First-principles data

CuZn2P2O8 (P-1), (001) surface, 6.1 Å film by BEEF-vdW -> largest spin moment on one atom 0.599 μB
film of MgAg(110) on AlInN$_2$(100) [wurtzite (11-20)] by r2SCAN+rVV10 with HSE06 band edges (remark: this method failed a lab check: a barrier's change between two metals on one substrate) -> electron barrier 1.24 eV, hole barrier 1.27 eV
H$_6$Li$_2$Nb (#189) by r2SCAN -> calculated band gap 0.00 eV
W2CoPt (Pmmm) by MACE-MPA-0 (machine-learned potential) -> bulk modulus 302 GPa
hafnon (HfO$_4$Si), Si$_\text{Hf}$ center by HSE06 (remark: the host may rearrange around Si_Hf(+2)) -> net spin moment (charge +2) 2 μB
CHf$_2$P (#194) by r2SCAN -> rms displacement along one axis at 0 K (Hf) 0.027 Å, rms displacement along one axis at 0 K (C) 0.053 Å, rms displacement along one axis at 0 K (P) 0.042 Å
WC-type BRu, (10$\bar{1}$0) biaxial strain, ε$_∥$ = +2%, ε$_⊥$ = 0 by WC -> density of states within about 0.2 eV of the Fermi level 0.290 states/eV per atom, mean Fermi velocity 6.322 10⁵ m/s
AlHf$_2$NTi (#123) by r2SCAN -> nearest neighbours (Ti–N) 2.01 Å, nearest neighbours (Hf–N) 2.22 Å, nearest neighbours (Hf–Al) 3.00 Å
Al$_4$Br$_5$PS$_2$ (#36) by r2SCAN+rVV10 -> density 3.07 g/cm³, energy above competing phases 23 meV/atom, cohesive energy 3.82 eV/atom
O$_{14}$P$_4$Ru$_2$Tl (#2) by r2SCAN -> Curie Weiss temperature 8.0 K
AuFRb$_2$ (#166) by r2SCAN -> lowest optical phonon at the zone centre (negative if imaginary) 57.11 cm⁻¹, mean electronic relative permittivity 3.337, long-wavelength refractive index (mean over directions) 1.827, birefringence (extraordinary less ordinary index) -0.205
Hf3Nb7Cu4 (P4/mmm) by r2SCAN -> volume 17.0 Å³/atom
O$_6$SrTa$_2$ (#162) by r2SCAN -> electronic permittivity 3.77, lowest optical vibration at Γ -17 cm⁻¹, highest vibration at Γ, with the longitudinal shift 767 cm⁻¹, static birefringence 1.67
cubic diamond (C), V$_\text{C}$–N$_\text{C}$ by HSE06 -> binding energy (positive if they attract) (N_C(+1) + v_C(0) → N_C–v_C(+1)) 2.10 eV, binding energy (positive if they attract) (N_C(+1) + v_C(-1) → N_C–v_C(0)) 3.47 eV, binding energy (positive if they attract) (N_C(0) + v_C(-1) → N_C–v_C(-1)) 4.31 eV, binding energy (positive if they attract) (N_C(-1) + v_C(-1) → N_C–v_C(-2)) 4.01 eV
F (#87), under 2 GPa by vdW-DF-cx -> hole mass (harmonic mean over directions) 4.787 m_e
Sc3SiC3 (Cmcm) by r2SCAN -> resistivity times mean free path along worst axis 74.2 ×10⁻¹⁶ Ω m²
AuGe2S2 (C2/m), electrons by r2SCAN+SOC (remark: The undoped crystal's own electrons and holes change the coefficient by 10 μV/K or more up to 10²¹ per cm³ at 300 K, up to 10²¹ at 600 K and up to 10²¹ at 900 K, and the second set's often at heavier doping and lower temperature too. Those values, of which some even have their sign reversed, hang on the overlap, and on giving electrons and holes the same relaxation time. r2SCAN can close a real gap. HSE06 gives these bands no gap) -> Seebeck coefficient at 900 K (doping 1e+18 per cm³) 26 μV/K, Seebeck coefficient at 900 K (doping 1e+19 per cm³) 26 μV/K, Seebeck coefficient at 900 K (doping 1e+20 per cm³) 25 μV/K, Seebeck coefficient at 900 K (doping 1e+21 per cm³) 15 μV/K
CoRh3As4P4 (P1) by rev-vdW-DF2 -> hole mass (harmonic mean over directions) 0.230 m_e
AsGa$_4$P$_3$ (#215), C$_\text{P}$ center, at the chemical potential limit most favorable to the defect by r2SCAN with HSE06 band edges -> formation energy with Fermi level at valence band top (charge 0) 2.21 eV, formation energy with Fermi level at valence band top (charge -1) 2.26 eV
Zr6Pt7Ga16 (Fm-3m) by r2SCAN -> mean Bader charge (Zr) 1.42 e, mean Bader charge (Pt) -1.55 e, mean Bader charge (Ga) 0.15 e
CoPd$_2$Pt (#99) by r2SCAN -> volume 14.1 Å³/atom
GdIrSi (#62) by r2SCAN -> sizes of spin moments (with spin-orbit coupling, Gd) 7.04 μB, net spin moment (with spin-orbit coupling) 7.14 μB per formula unit
RbMnNpS4 (P21/m) by HSE06 -> calculated least direct gap 0.52 eV
ClPS$_4$Zr (#2) by r2SCAN+rVV10 -> bulk modulus 17 GPa
O$_6$RhScSr$_3$ (#167), neutral V$_\text{Sc}$ center, scandium chemical potential at its upper limit by r2SCAN -> defect formation energy 9.71 eV
B$_4$BaO$_{12}$Ti$_3$ (#5) by r2SCAN+U -> bulk over shear modulus 2.68, longitudinal sound speed 7.53 km/s, transverse sound speed 3.76 km/s, mean sound speed 4.22 km/s, Debye temperature 567 K, minimum lattice thermal conductivity 1.7 W/(m K)
As$_2$Cu$_2$LaSr (#164) by PET-OMat-S (machine-learned potential) -> elastic constant C44 42.29 GPa, Poisson's ratio (Hill average) 0.229, longitudinal speed of sound in a polycrystal 4.536 km/s, transverse speed of sound in a polycrystal 2.689 km/s, elastic Debye temperature 315.5 K
Be$_2$CuGaTe$_4$ (#121) by r2SCAN+rVV10 and r2SCAN -> strongest Raman line 146 cm-1, strongest Raman line percent of area 32, strongest Raman line efficiency 3600 ×10⁻⁹ per cm per sr, total Raman efficiency 11000 ×10⁻⁹ per cm per sr, mean electronic permittivity 8.66
AuSn$_4$(010) deposited on AuBr(001) by r2SCAN+rVV10 (remark: this method failed a lab check: work of separation) -> work of separation 0.276 J/m²
CaY2Se3 (P-3m1) by r2SCAN -> states at the Fermi level per eV per atom of its element (Ca 3d) 0.17, states at the Fermi level per eV per atom of its element (Y 4d) 0.74, states at the Fermi level per eV per atom of its element (Se 4p) 0.039
HgMgSe$_3$Zn (#25) by PBEsol (remark: without LO-TO splitting) -> top optical phonon 322 cm-1
Zn2Ta2O7 (C2/c) by r2SCAN -> electrons per atom (filled shells, Zn 3d) 9.9, band centre from the valence band top (filled shells, Zn 3d) -3.93 eV, electrons per atom (filled shells, Ta 5d) 2.4, band centre from the valence band top (filled shells, Ta 5d) -3.50 eV, electrons per atom (filled shells, O 2p) 5.0, band centre from the valence band top (filled shells, O 2p) -2.43 eV